{"formula": "langasite Ba3Fe3NbSi2O14", "xc": "r2SCAN+U", "magnetic moment [μB per formula unit]": 5.00}